| Compound | Space group | Method | Result |
|---|---|---|---|
| InGa<sub>2</sub>Al<sub>2</sub>SbAs<sub>4</sub> | Cm | SevenNet-l3i5 (machine-learned potential) | unit cell volume (20 atoms) 523.1 Å³ |
| lead mercury telluride Pb<sub>3</sub>HgTe<sub>4</sub> | P4/mmm | LDA | unit cell volume 246.0 Å³; number of atoms in the cell 8 |
| Pt<sub>10</sub>In<sub>5</sub>Ga intermetallic | P2/m | PET-OMat-S (machine-learned potential) | cell volume 272.3 Å³; number of formula units Z 1 |
| zinc-blende InN | - | r2SCAN | unit cell volume 125.0 Å³; number of atoms in the cell 8 |
| magnesium chromium oxide MgCr<sub>2</sub>O<sub>4</sub> | Fd-3m | r²SCAN+rVV10 | unit cell volume (Z = 8) 574.6 Å³ |
| molybdenum nitride Mo<sub>3</sub>N<sub>2</sub> | P6<sub>3</sub>/mmc | r2SCAN | cell volume 111.9 Å³; number of formula units Z 2 |
| tin phosphide Sn<sub>3</sub>P<sub>4</sub> | P-43m | LDA | unit cell volume 167.1 Å³; number of formula units Z 1 |
| spinel MnIn<sub>2</sub>O<sub>4</sub> | - | r²SCAN+U | conventional cell volume 740.9 Å³; number of formula units Z 8 |
| CoPdSi2 | P4mm | LDA | unit cell volume 48.76 Å³; number of formula units Z 1 |
| lead silicide Pb<sub>5</sub>Si<sub>3</sub> | Cm | WC | cell volume 526.9 Å³; number of atoms in the cell 16 |
| AgZnSO<sub>4</sub>F | C2/c | HSE06 | conventional cell volume 398.5 Å³; number of atoms in the cell 32 |
| calcium bismuth oxide Ca<sub>4</sub>Bi<sub>2</sub>O | I4/mmm | HSE06 | volume of the unit cell (Z = 2) 372.6 Å³ |